Calculated properties

Crystal  Symmetry  Functional  Result
trigonal K3BH4  P3m1  r2SCAN+rVV10  conventional cell volume 220.6 Å³; number of formula units Z 1; volume per atom 27.58 Å³
Sr2ZrSnO6  Fm-3m  MACE-MPA-0 (machine-learned potential)  volume of the unit cell (Z = 4) 570.3 Å³